Calculated properties

TaMoB2 [Amm2]
functional: the RPA on the bulk modulus (on r²SCAN's orbitals)
B_RPA: 309 GPa